Simulation summary

Q: What does r2SCAN give for the (10-11) surface plane of Ir3SmB2 (No. 191) (B termination above SmIr2)?
A: The work function is 3.8 eV.

Task: estimate the r2SCAN result for the (100) surface plane of FeSi64 (No. 215) (8 Si termination above FeSi8).
Answer: work function 4.8 eV

Q: What does r2SCAN give for the (100) surface of PdPtAgZn (P4mm) (ending in PdPt over AgZn)?
A: The work function is 4.5 eV.

Task: estimate the r2SCAN result for the (10-14) surface of Ba3Mn2IrO9 (R-3m) (ending in 2 O over Ba).
Answer: work function 4.2 eV

Q: What does r2SCAN give for the (111) surface plane of Heusler GaPd2Sc (Sc termination above Pd)?
A: The work function is 2.7 eV.

Q: What does r2SCAN give for the (101) surface plane of GaIr2BaP (No. 107) (a half layer of Ba termination above Ir)?
A: The work function is 2.6 eV.

Task: estimate the r2SCAN result for the (211) surface plane of Al12Mo (No. 204) (Al termination above Al, Al and Al).
Answer: work function 4.3 eV

Q: What does r2SCAN give for the (111) surface plane of IrCoTaMg (No. 216) (a half layer of Co termination above Mg)?
A: The work function is 3.5 eV.

Task: estimate the r2SCAN result for the (010) surface plane of Cu2SbTe3 (No. 9) (film thickness 7.3 Å).
Answer: work function 5.1 eV

Task: estimate the r2SCAN result for the (101) surface plane of PdRhP (No. 62) (Pd termination above P).
Answer: work function 4.8 eV

Task: estimate the r2SCAN result for the (10-10) surface plane of Mg15Si (No. 187) (4 Mg termination above Mg3Si).
Answer: work function 3.6 eV

Task: estimate the r2SCAN result for the (010) surface plane of VTi2N3 (No. 11) (film thickness 5.9 Å).
Answer: work function 3.4 eV

Task: estimate the r2SCAN result for the (110) surface plane of CoMg13 (No. 12) (Mg termination above Mg, Mg and 2 Mg).
Answer: work function 3.7 eV

Q: What does N12 give for the (010) surface of Fe5Si (Cmmm) (17.7 Å film)?
A: The work function is 4.8 eV.

Q: What does rVV10 give for the (110) surface plane of Heusler AlCu2Sc (film thickness 6.5 Å)?
A: The work function is 4.1 eV.

Q: What does r2SCAN give for the (0001) surface plane of SnDyLi (No. 186) (a half layer of Dy termination above Li)?
A: The work function is 2.4 eV.